First-principles data

According to r2SCAN and r2SCAN+rVV10, SnNa₄Se₄ in P4̄2₁c (remark: signs depend on the cell's orientation) has an electronic contribution to the electro-optic coefficient r41 of -2.29 pm/V and an electronic contribution to the electro-optic coefficient r63 of -2.25 pm/V. At the DFT-r2SCAN level, In₇Pd₂Y in I4/mmm shows a volume-normalized absorption cross section of a small nanosphere in water (400–700 nm) of 14 μm²/μm³ and a volume-normalized absorption cross section of a small nanosphere in water (700–1350 nm) of 4.0 μm²/μm³. At the DFT-r2SCAN level, UPb₂TeO₈ in P2₁/c (at 600 K) shows a phonon thermal conductivity in the a direction inside one 100 nm grain of 1.2 W m-1 K-1, a b-axis lattice thermal conductivity of a single 100 nm grain of 1.2 W m-1 K-1 and a κL along c in a single 100 nm grain of 1.2 W m-1 K-1. According to PET-OMAD-S (machine-learned potential), Nb₅Se₄ in I4/m (+0.75% uniaxial strain along [100]) has a strain energy of 0.329 meV/atom and a tension-positive uniaxial stress of 0.771 GPa. At the HSE06 + spin-orbit coupling level, valence-band holes in CaSr₃Se₄ in P4/mmm shows a thermoelectric power (TEP) at 900 K with doping of 1e+18 per cubic centimetre of 643 uV/K, a thermoelectric power (TEP) at 900 K with doping of 1e+19 per cubic centimetre of 445 uV/K, a thermoelectric power (TEP) at 900 K with doping of 1e+20 per cubic centimetre of 253 uV/K and a thermoelectric power (TEP) at 900 K with doping of 1e+21 per cubic centimetre of 104 uV/K. At the DFT-PBEsol level, AlAgS₂ in P3m1 (+1.5% biaxial strain in the (11-20) plane, other dimensions held) shows a strain energy of 5.193 meV/atom and a half-trace of the in-plane stress tensor (compression negative) of 3.076 GPa. At the DFT-r2SCAN level, Sr3TiO5 in I4/mcm shows a formation enthalpy of -3.20 eV/atom. According to G0W0 with spin-orbit coupling, Ga₈Be₃GeSi₂B₂As₁₆ in P4̄ has a theoretical bandgap of 1.43 eV. At the r2SCAN + spin-orbit coupling level, MoLaN₃ in R3c (remark: The undoped crystal's own electrons and holes change the coefficient by 10 μV/K or more up to 10¹⁸ per cm³ at 900 K, and the second set's often at heavier doping and lower temperature too. Those values hang on the gap, and on giving electrons and holes the same relaxation time. r2SCAN usually makes a gap too narrow. HSE06 gives these bands a gap of 1.91 eV) shows an intrinsic thermopower at 900 K with a scattering rate proportional to the density of states of -104 uV/K. According to r2SCAN+rVV10, Hg3Cd3Zn2S8 in R3m (temperature: 300) has a max. principal κL (300 K, BTE, r2SCAN) of 1.14 W m-1 K-1, an average lattice thermal conductivity κL at 300 K without isotope scattering (Boltzmann transport equation, r2SCAN) of 1.14 W m-1 K-1, a four-phonon contribution to the total scattering rate of heat-carrying phonons at 300 K (dispersion-corrected r2SCAN) of 31 %, a Λ50 at 300 K (phonon BTE, r2SCAN) of 8.6 nm, a lattice thermal conductivity κa at 300 K from r2SCAN BTE calculations of 1.14 W m-1 K-1 and a phonon thermal conductivity along b at 300 K from r²SCAN Boltzmann transport calculations of 1.14 W m-1 K-1. At the DFT-r2SCAN level, a disordered solid solution of In₀.₉Sc₀.₁TaO₄ in P2/c shows a formation enthalpy of -2.72 eV/atom. According to DFT-HSE06, ZnHoCsTe₃ in Cmcm (remark: 4f levels left out) has a theoretical bandgap of 2.07 eV. Measurements on it find a band gap of 2.12 eV (orthorhombic, approximate). At the r2SCAN shifted to the HSE06 gap level, ZnCu₂SiTe₂Se₂ in C2 shows a theoretical absorption edge offset above Eg of 0.07 eV, a direct absorption onset at α = 10 μm⁻¹ of 2.22 eV, an α at 589 nm (direct transitions only) of 7.0 per μm and a maximum theoretical PV efficiency for a 0.5-micrometer-thick absorber (direct absorption only) of 30.5 %. At the r2SCAN+U level, SrMgCrP₂O₈ in P1̄ shows a chromium 3d occupation number per atom of 4.4, an occupied Cr 3d band centre relative to the VBM of -1.78 eV, a phosphorus 3p occupation number per atom of 1.0, an occupied P 3p band centre relative to the VBM of -7.67 eV, an oxygen 2p occupation number per atom of 5.1 and an occupied O 2p band centre relative to the VBM of -5.39 eV. According to DFT-r2SCAN, LaAsO₃ in R3m has a volume of 20.2 Å³ per atom. According to DFT-r2SCAN, SnRhRuNb in I4̄m2 has a nearest-neighbour bond length d(Nb–Rh) of 2.79 Å, a nearest-neighbour bond length d(Nb–Ru) of 2.79 Å and a nearest-neighbour bond length d(Ru–Sn) of 2.79 Å.